Calculated properties

VSi4C5 in R3m by EV93 (remark: another spin order may be lower) → magnetic moment 0.79 μB/formula unit
Si4C2ON2 in Pnma, no. 62 by r2SCAN → total magnetic moment per formula unit 0.00 μB
NdNiRuAsP in P4/nmm, no. 129 by r2SCAN (remark: 4f moments left out) → magnetic moment 0.00 μB per formula unit
SrGa2SiS6 in P1, no. 1 by r2SCAN+rVV10 → net magnetic moment 0.00 μB per formula unit
scandium aluminum phosphide ScAl3P4 in P-43m, no. 215 by r2SCAN → magnetic moment per formula unit 0.00 μB
Sc6AgIn3 intermetallic in P21/m, no. 11 by r2SCAN → magnetic moment 0.00 μB per formula unit
Ca4MgNi in F-43m by r2SCAN → net magnetic moment per formula unit 0.00 μB
Ti3CoC in Cmcm by r2SCAN → magnetic moment 0.00 μB per formula unit
rubidium platinum phosphide RbPt4P in P-1, no. 2 by r2SCAN → magnetic moment 0.00 μB per formula unit
AgCrP2Se6 in C2 by PBE → magnetic moment 3.0 μB/formula unit
sodium manganese chromium selenide NaMn3CrSe5 in Ama2, no. 40 by HSE06 → total spin moment 0.00 μB/formula unit
titanium silicide Ti4Si in Ibam, no. 72 by r2SCAN (remark: the magnetic order is undecided) → total spin moment 0.00 μB/formula unit
ThNiPb intermetallic in P63mc, no. 186 by r2SCAN → total magnetic moment 0.00 μB/formula unit
titanium palladium antimonide Ti2PdSb in P4/mmm, no. 123 by r2SCAN → magnetic moment 0.00 μB per formula unit
MgHfCoIr in F-43m by r2SCAN → total magnetic moment 0.00 μB per formula unit
lithium iridium silicide Li2IrSi3 in P63/mmc, no. 194 by r2SCAN → magnetic moment per formula unit 0.00 μB
Mn2Pt3(CN)6 in C2/m, no. 12 by r2SCAN → net magnetic moment per formula unit 0.00 μB
Ni3Fe in I4/mmm by PBEsol → net moment per formula unit 4.50 μB
NdGaO3 in Pm-3m by PBEsol (remark: another spin order may be lower) → total spin moment per formula unit 3.0 μB
TaNi3 in P21/m by r2SCAN → net moment per formula unit 0.00 μB
vanadium selenide VSe5 in Cmcm, no. 63 by r2SCAN+rVV10 → net moment per formula unit 0.00 μB
Ti3Al5 intermetallic in Cmmm, no. 65 by r2SCAN (remark: the magnetic order is undecided) → magnetic moment 0.81 μB/formula unit
CrFeCo2 intermetallic in Ama2, no. 40 by r2SCAN → net moment per formula unit 2.2 μB
Ni4Al3Si2 in R-3m by r2SCAN → net magnetic moment 0.00 μB per formula unit